crystal; symmetry; system; theory; remark; result
orthorhombic Zr4N; Cmmm; -; MS-PBEl; -; energy of formation -0.70 eV/atom
K4SnAs2F14; P-1; -; DFT-HSE06; -; calculated band gap 6.43 eV
RbNaIn2Si2; P4mm; -; PET-OMat-S (machine-learned potential); -; "shear modulus (Hill average) 9.72 GPa; Young's modulus (Hill average) 25.37 GPa; elastic constant C11 48.73 GPa; elastic constant C12 21.41 GPa; elastic constant C13 12.45 GPa; elastic constant C33 23.12 GPa"
CaCu2SiTe4; I-42m; -; DFT-HSE06; -; lowest optical phonon at the zone centre (negative if imaginary) 29.81 cm⁻¹
orthorhombic Pd6Ag5Ga(100) surface; Immm; -; DFT-r2SCAN; -; work function 4.71 eV
trigonal YbMn2As2; P-3m1; -; DFT-r2SCAN; -; states at the Fermi level 0.16 per eV per atom
orthorhombic SnTe; Pnma; -; HSE06 + SOC; -; undoped Seebeck coefficient with scattering by density of states (900 K) -63 μV/K
monoclinic Sn2BNSe2; P21; temperature: 200; r2SCAN+rVV10; -; "lattice thermal conductivity in its best direction at 200 K by the Boltzmann equation in r2SCAN 10.61 W/(m K); mean lattice thermal conductivity with one isotope of each element at 200 K by the Boltzmann equation in r2SCAN 8.20 W/(m K); share of the heat-carrying phonons' scattering that is by four-phonon collisions at 200 K by the Boltzmann equation in r2SCAN 9.3 %; free path beyond which half of the heat is carried at 200 K by the Boltzmann equation in r2SCAN 28.0 nm"
CuSeO4; P-1; at 300 K; DFT-r2SCAN; -; median speed (heat carriers along the worst direction) 1.2 km/s
rhombohedral C12H30IKN6O6; R-3; -; r2SCAN+rVV10; -; mean electron mass 0.69 m_e
InAgCu2Sn8; I4/mmm; -; DFT-r2SCAN; -; lowest optical phonon at the zone centre (negative if imaginary) 28.92 cm⁻¹
Y6Si2BiTe3; C2/m; -; r2SCAN+rVV10; -; "daylight through a 10 nm film 41 %; width of hyperbolic range 0.00 eV; mean interband ε2 from 800 to 2500 nm 4.1"
tetragonal ZnCd2HgS4; I-42m; -; PET-OMat-S (machine-learned potential); -; volume 24.7 Å³/atom
hexagonal Sc5Ge3; P63/mcm, no. 193; Na-on-Sc substitution (15-fold site), 1 in 20; HSE12s; -; density of states within about 0.4 eV of the Fermi level 0.420 states/eV per atom
pyrite-type CdS2; -; substitutional Cl impurity at the S site (Cl_S); r2SCAN with HSE06 band edges; further charges may be stable; "zero phonon line (electron capture at charge 0) 1.61 eV; relaxation energy (electron capture at charge 0) 0.63 eV; mean phonon energy (electron capture at charge 0) 26 meV; lower bound on the Huang Rhys factor (electron capture at charge 0) 24.0; classical barrier to nonradiative capture (electron capture at charge 0) 0.39 eV; emission peak if radiative (electron capture at charge 0) 0.99 eV"
trigonal Sn2As2Se5; P-3m1; -; r2SCAN+rVV10; -; "energy above hull 101 meV/atom; cohesive energy 3.17 eV/atom; density 5.88 g/cm³; formation energy with spin-orbit coupling -0.215 eV/atom"
YIn deposited on ZnO (10-10); -; -; DFT-r2SCAN; -; interface energy -2.49 J/m²
orthorhombic Zr3SiC; Cmcm; -; DFT-r2SCAN; -; "plasma energy 3.8 eV; root mean square Fermi speed 0.43 ×10⁶ m/s; states of both spins at Fermi level 0.51 per eV per atom; electron phonon coupling lambda 0.39; transport electron phonon coupling 0.43; phonon energy below which half of the transport coupling lies 22 meV"
tetragonal Mg2SnGeP4; I-4; Mg vacancy (V_Mg), Wyckoff position 2a (0, 0, 0); r2SCAN with HSE06 band edges; -; "unpaired electrons (charge +2) 0.00; unpaired electrons (charge +1) 1; unpaired electrons (charge 0) 0.00; unpaired electrons (charge -1) 1; unpaired electrons (charge -2) 0.00"
cubic Ba2MgPtO6; Fm-3m; -; DFT-r2SCAN; -; "mean Bader charge (Ba) 1.59 e; mean Bader charge (Mg) 1.77 e; mean Bader charge (Pt) 1.94 e; mean Bader charge (O) -1.15 e"
4H-ZnS; -; S vacancy (V_S), 2b position, (x, y, z) = (1/3, 2/3, 0.44), growth chemical potentials giving the defect its lowest E_form; r2SCAN with HSE06 band edges; -; formation energy with Fermi level in mid gap 2.07 eV
orthorhombic CaYNi4In2; Pmm2; -; DFT-r2SCAN; -; volume 17.8 Å³/atom
cotunnite HfO2; -; substitutional vanadium impurity at the Hf site; DFT-HSE06; -; "transition level above valence band (+1/0) 1.01 eV; transition level below conduction band (+1/0) 3.97 eV; transition level above valence band (0/-1) 1.87 eV; transition level below conduction band (0/-1) 3.11 eV; transition level above valence band (-1/-2) 4.21 eV; transition level below conduction band (-1/-2) 0.77 eV"
tetragonal ScZr2Cu; I4/mmm; -; DFT-r2SCAN; -; "plasma frequency 3.10 eV; rms Fermi velocity 2.71 ×10⁵ m/s; resistivity times mean free path 15.3 ×10⁻¹⁶ Ω m²; lowest plasma frequency 2.82 eV; highest plasma frequency 3.22 eV; resistivity times mean free path along best axis 14.1 ×10⁻¹⁶ Ω m²"